DFT results

| Formula | Space group | Method | Remark | Result |
|---|---|---|---|---|
| Ni6MnSe8 | Fm-3m | LDA | another spin order may be lower | total magnetic moment 2.30 μB/formula unit |
| NiCuZn | Imm2 | r2SCAN | - | net moment 0.00 μB per formula unit |
| CsCuO2 | I41/amd | PBE | - | magnetic moment 0.00 μB/formula unit |
| EuVO4 | I41/a | HSE06 | - | net moment per formula unit 6.0 μB |
| Mn3NiN | P4/mmm | r2SCAN | - | total spin moment 10.59 μB/formula unit |
| Co3Pt6CuNi2 | C2/m | PBEsol | another spin order may be lower | total spin moment per formula unit 8.44 μB |
| Be4OI6 | R3 | r²SCAN+rVV10 | - | total magnetic moment 0.00 μB per formula unit |
| La3Co7Ni2 | R-3m | r2SCAN | - | magnetic moment 1.86 μB/formula unit |
| H5As3O10 | P-1 | r²SCAN+rVV10 | - | total magnetic moment per formula unit 0.00 μB |
| Th2Al2C3 | C2/m | PBEsol | - | net moment 0.00 μB per formula unit |
| A15 V3Ga | - | PBE | doubtful; other calculations of this phase find no net moment | magnetic moment 0.78 μB/formula unit |
| TlNp2Br8 | P-1 | r²SCAN+U | - | magnetic moment 7.00 μB per formula unit |